DFT results

demicheleite-(I) (BiSI) [Pnma, no. 62], at a temperature of 600 K
functional: r²SCAN+rVV10
median mean free path of heat carriers: 5.0 nm
median group velocity v_g of the heat carriers: 1.2 km/s
thermal-conductivity-weighted median phonon lifetime: 4.0 ps

β-NaFeO2-type CdGeN2, at a temperature of 600 K
functional: r²SCAN
median mean free path of heat carriers: 200 nm
median group velocity v_g of the heat carriers: 3.1 km/s
thermal-conductivity-weighted median phonon lifetime: 49 ps

Al2ScCON [R-3m, no. 166], at a temperature of 300 K
functional: r²SCAN
median mean free path of heat carriers: 93 nm
median group velocity v_g of the heat carriers: 5.5 km/s
thermal-conductivity-weighted median phonon lifetime: 16 ps

InPO4 [I4_1/amd, no. 141], at a temperature of 600 K
functional: r²SCAN
median mean free path of heat carriers: 9.1 nm
median group velocity v_g of the heat carriers: 3.4 km/s
thermal-conductivity-weighted median phonon lifetime: 2.1 ps

SrZnMnP2O8 [P-1, no. 2], at a temperature of 300 K
functional: r²SCAN+U
median mean free path of heat carriers: 24 nm
median group velocity v_g of the heat carriers: 2.8 km/s
thermal-conductivity-weighted median phonon lifetime: 7.4 ps

TiMnRhGe [F-43m], at 300 K
functional: r²SCAN
median mean free path of heat carriers: 29 nm
median group velocity v_g of the heat carriers: 3.0 km/s
thermal-conductivity-weighted median phonon lifetime: 10 ps

Pt2Nb [Immm, no. 71], at a temperature of 300 K
functional: r²SCAN
median mean free path of heat carriers: 15 nm
median group velocity v_g of the heat carriers: 2.1 km/s
thermal-conductivity-weighted median phonon lifetime: 9.7 ps

Sc2Ba3O5Te [P4/mmm, no. 123], at a temperature of 600 K
functional: r²SCAN
median mean free path of heat carriers: 6.3 nm
median group velocity v_g of the heat carriers: 2.5 km/s
thermal-conductivity-weighted median phonon lifetime: 3.8 ps

Al4VO7 [Cmcm], at 300 K
functional: r²SCAN+U
median mean free path of heat carriers: 66 nm
median group velocity v_g of the heat carriers: 3.8 km/s
thermal-conductivity-weighted median phonon lifetime: 16 ps

BiAuO3 [Pnma], at 600 K
functional: r²SCAN+rVV10
median mean free path of heat carriers: 15 nm
median group velocity v_g of the heat carriers: 1.9 km/s
thermal-conductivity-weighted median phonon lifetime: 7.2 ps

Tl3AsS4 [Pnma], at 300 K
functional: r²SCAN+rVV10
median mean free path of heat carriers: 9.2 nm
median group velocity v_g of the heat carriers: 0.98 km/s
thermal-conductivity-weighted median phonon lifetime: 8.8 ps

ordered Ga0.2Al0.8Sb [Imm2, no. 44], at a temperature of 600 K
functional: r²SCAN+rVV10
median mean free path of heat carriers: 330 nm
median group velocity v_g of the heat carriers: 2.5 km/s
thermal-conductivity-weighted median phonon lifetime: 130 ps

chalcopyrite MgSiP2, at a temperature of 300 K
functional: r²SCAN
median mean free path of heat carriers: 200 nm
median group velocity v_g of the heat carriers: 4.0 km/s
thermal-conductivity-weighted median phonon lifetime: 38 ps

GaAlVF6 [P312], at 300 K
functional: r²SCAN+U
median mean free path of heat carriers: 2.6 nm
median group velocity v_g of the heat carriers: 1.9 km/s
thermal-conductivity-weighted median phonon lifetime: 1.3 ps

V2PdNiO8 [P-3m1, no. 164], at a temperature of 600 K
functional: r²SCAN+U
median mean free path of heat carriers: 15 nm
median group velocity v_g of the heat carriers: 3.0 km/s
thermal-conductivity-weighted median phonon lifetime: 4.1 ps

Mo2LaRbO8 [P4/nnc, no. 126], at a temperature of 600 K
functional: r²SCAN
median mean free path of heat carriers: 5.1 nm
median group velocity v_g of the heat carriers: 2.0 km/s
thermal-conductivity-weighted median phonon lifetime: 2.3 ps

ordered CuGa0.5Al0.5SeS [C2, no. 5], at a temperature of 600 K
functional: r²SCAN
median mean free path of heat carriers: 75 nm
median group velocity v_g of the heat carriers: 2.6 km/s
thermal-conductivity-weighted median phonon lifetime: 23 ps

NbS8P2 [Cmce, no. 64], at a temperature of 300 K
functional: r²SCAN+rVV10
median mean free path of heat carriers: 28 nm
median group velocity v_g of the heat carriers: 2.4 km/s
thermal-conductivity-weighted median phonon lifetime: 11 ps

PbNiSe2O6 [Cmc2_1, no. 36], at a temperature of 300 K
functional: r²SCAN+U
median mean free path of heat carriers: 5.6 nm
median group velocity v_g of the heat carriers: 1.7 km/s
thermal-conductivity-weighted median phonon lifetime: 3.6 ps

ordered In0.5Ga0.5Se0.5S0.5 [P-3m1, no. 164], at a temperature of 600 K
functional: r²SCAN+rVV10
median mean free path of heat carriers: 35 nm
median group velocity v_g of the heat carriers: 1.9 km/s
thermal-conductivity-weighted median phonon lifetime: 16 ps

Li4Al3Ge3O12Cl [P-43n], at 300 K
functional: r²SCAN
median mean free path of heat carriers: 81 nm
median group velocity v_g of the heat carriers: 3.0 km/s
thermal-conductivity-weighted median phonon lifetime: 26 ps

V2YLaO8 [I-4m2, no. 119], at a temperature of 300 K
functional: r²SCAN
median mean free path of heat carriers: 28 nm
median group velocity v_g of the heat carriers: 3.5 km/s
thermal-conductivity-weighted median phonon lifetime: 7.0 ps

MnVP2O8F2 [P-1, no. 2], at a temperature of 300 K
functional: r²SCAN+U
median mean free path of heat carriers: 20 nm
median group velocity v_g of the heat carriers: 3.3 km/s
thermal-conductivity-weighted median phonon lifetime: 5.8 ps

CrMg2N3 [Cmc2_1, no. 36], at a temperature of 300 K
functional: r²SCAN
median mean free path of heat carriers: 86 nm
median group velocity v_g of the heat carriers: 4.6 km/s
thermal-conductivity-weighted median phonon lifetime: 15 ps